Computed values

compound; symmetry; functional; result
PdSnF6; R-3; DFT (r2SCAN); "volume of the unit cell (hexagonal axes) 339.1 Å³; number of atoms in the cell 24"
Cd₄SSeTe₂; Cm; DFT (PBEsol); "volume of the unit cell 481.8 Å³; number of formula units Z 2"
ordered Mg₀.₅Zn₀.₅Pt; I4/mmm; DFT (r2SCAN); volume of the unit cell (8 atoms) 117.8 Å³
InGaNSb; P3m1; PET-OMat-S (machine-learned potential); volume of the unit cell (4 atoms) 89.62 Å³
ordered W₀.₅Mo₀.₅O₃; R3m; hybrid DFT (HSE06); "volume of the unit cell (hexagonal axes, 24 atoms) 335.3 Å³; volume per atom 13.97 Å³"
Sn₃MgSe₂Te₂; R3m; DFT (r2SCAN); "volume of the unit cell (hexagonal axes) 687.6 Å³; number of atoms in the cell 24; volume per atom 28.65 Å³"
cesium potassium chromium fluoride (CsK₃Cr₂F₁₂); P4̄m2; PBE+U; volume of the unit cell (18 atoms) 321.7 Å³
palladium aluminum sulfide (PdAl₂S₄); P4₂/mcm; r2SCAN+rVV10; "volume of the unit cell 294.6 Å³; number of atoms in the cell 14"
Zr-Ir-Be compound ZrIr₂Be₂; I4/mmm; DFT (r2SCAN); "volume of the unit cell 136.8 Å³; number of formula units Z 2"
Ga₄Se₃S; P3m1; rev-vdW-DF2; "volume of the unit cell 386.2 Å³; number of formula units Z 2"
AmSb5O12; R-3m; DFT (r2SCAN); "volume of the unit cell (hexagonal axes, 54 atoms) 751.1 Å³; volume per atom 13.91 Å³"
YGaMoO6; P21/c; r2SCAN+rVV10; volume of the unit cell (Z = 4) 524.2 Å³